DFT results

PET-OMat-S (machine-learned potential) gives Be₃NBi (Pmmm, #47) a volume of the conventional unit cell (5 atoms) of 65.35 Å³ and a volume per atom of 13.07 Å³.

r2SCAN gives RhPtZn2 (P4/mmm) a volume of the conventional unit cell of 54.60 Å³ and a number of atoms in the cell of 4.